Within HSE06, an iodine dopant on a selenium site in CsGaSe₃ [P2₁/c] (site multiplicity 4, Wyckoff letter e, coordinates 0.5 0.67 0.69) is found to have a transition level above valence band (+1/-1) of 1.32 eV and a transition level below conduction band (+1/-1) of 1.41 eV. CuScSe₂ [P4/mmm] was studied in LDA, where its formation energy equals -0.97 eV per atom. RbOH·3H₂O [P2₁/c] was studied in r2SCAN+rVV10, where its electron density of states mass equals 0.49 m_e, its effective density of conduction states at 300 K equals 8.7e+18 per cm³, its distance to the next conduction band equals 1.42 eV, its hole mass equals 12 m_e, its hole density of states mass equals 16 m_e and its effective density of valence states at 300 K equals 1.6e+21 per cm³. YAgTeS(10-14) [R-3m] (terminated by S over Ag) was studied in r2SCAN+rVV10, where its outer atoms move out from slab middle (S) equals 0.11 Å. Ba₃Y₂OsO₉ [P-3m1] was studied in r²SCAN, where its formation energy equals -2.90 eV per atom. an I4₁/amd YVO₄(100)/Fm-3m PbS(111) stack was studied in r2SCAN+rVV10 with HSE06 band edges, where its valence offset (film less substrate) equals -4.20 eV. Within r²SCAN, Hf₂SnB [P6₃/mmc] is found to have a field gradient Vzz (Hf) of 8.97 ×10²¹ V/m², a field gradient's asymmetry (Hf) of 0.00, a quadrupole coupling size (Hf) of 731 MHz, a highest NQR line (Hf) of 157 MHz, a field gradient Vzz (Sn) of -32.8 ×10²¹ V/m² and a field gradient's asymmetry (Sn) of 0.00. Within r²SCAN, CaNi₃PdB [P6/mmm] is found to have a mean Bader charge (Ca) of 1.37 e, a mean Bader charge (Ni) of -0.17 e, a mean Bader charge (Pd) of -0.58 e and a mean Bader charge (B) of -0.27 e. InIrO₄ [P2/c] (T/K = 300) was studied in r²SCAN, where its frequency below which heat is carried in 100 nm grains (50%) equals 86 cm-1 and its frequency below which heat is carried in 100 nm grains (90%) equals 202 cm-1. SrBiF₅ [C2/c] was studied in HSE06, where its electronic permittivity equals 2.73, its refractive index equals 1.65, its birefringence equals 0.022, its reflectance below the gap equals 0.060 and its electronic polarisability equals 8.81 Å³ per formula unit. the Fm-3m Pb(100)/I4₁/a HfGeO₄(001) contact was studied in r2SCAN+rVV10 with HSE06 band edges (remark: this method failed a lab check: a barrier's change between two metals on one substrate), where its electron barrier equals 0.99 eV and its hole barrier equals 5.25 eV. Within optPBE-vdW, Fe3Pt2Pd [P4/mmm] is found to have a calculated band gap of 0.00 eV. BaMn₂As₂ (barium manganese arsenide) [I4/mmm] was studied in LDA, where its net magnetic moment equals 0.60 μB per atom. Within r²SCAN, TaCoIr₂ [P4/mmm] is found to have a log moment slope with log volume of 3.84 and a hydrostatic bulk modulus of 274 GPa. Within PBEsol, ordered HgSe₀.₅Te₀.₅ [I-42d] (constrained to the Cd₂SeTe lattice) is found to have a lowest optical phonon at the zone centre (negative if imaginary) of 15.26 cm⁻¹. marokite-type manganese(II,III) oxide (T/K = 600) was studied in r2SCAN+U, where its cubic forces at classical thermal displacements percent of harmonic equals 21, its four phonon percent of heat carrying phonons scattering equals 19 and its tunnelling percent of conductivity equals 33. Within r²SCAN, KZnBe3F9 [P-6c2] is found to have a bulk over shear modulus of 2.22, a longitudinal sound speed of 5.51 km/s, a transverse sound speed of 2.92 km/s, a mean sound speed of 3.27 km/s, a Debye temperature of 415 K and a minimum lattice thermal conductivity of 1.2 W/(m K). A chlorine dopant on a boron site in Cr₂B (dichromium boride) [I4/mcm] (1 out of 8) was studied in HSE06, where its density of states within about 0.4 eV of the Fermi level equals 0.498 states/eV per atom. ScGa₃HO₅ [C2/m] (temperature: 300) was studied in r²SCAN, where its lattice thermal conductivity along c at 300 K by the Boltzmann equation in r2SCAN equals 7.61 W/(m K). KNaLiPS₄ [I-4] was studied in r²SCAN, where its nearest neighbours (P–S) equals 2.05 Å, its nearest neighbours (Li–S) equals 2.46 Å, its nearest neighbours (Na–S) equals 2.79 Å and its nearest neighbours (K–S) equals 3.28 Å. Within r²SCAN, AgPd₄Se₈ [F-43m] is found to have a plasma frequency of 2.42 eV, a rms Fermi velocity of 3.34 ×10⁵ m/s and a resistivity times mean free path of 29.6 ×10⁻¹⁶ Ω m². An iron dopant on a gallium site in SrLaGaO₄ (strontium lanthanum gallate) [I4mm] (in the growth limit that most favours this defect) was studied in r2SCAN with HSE06 band edges (remark: further charges may be stable), where its formation energy with Fermi level at valence band top (charge +2) equals -3.27 eV, its formation energy with Fermi level at valence band top (charge +1) equals -1.69 eV, its formation energy with Fermi level at valence band top (charge 0) equals 0.28 eV, its formation energy with Fermi level at valence band top (charge -1) equals 4.16 eV and its formation energy with Fermi level at valence band top (charge -2) equals 9.58 eV. TlCu(CO₃)(OH) [P6₃/m] was studied in HSE06, where its electronic permittivity equals 3.47, its refractive index equals 1.86, its birefringence equals 0.101, its reflectance below the gap equals 0.091 and its electronic polarisability equals 11.0 Å³ per formula unit. ordered Ba₀.₅Ca₀.₅Te₂(212) [P4/nbm] was studied in r²SCAN, where its surface energy equals 0.41 J/m².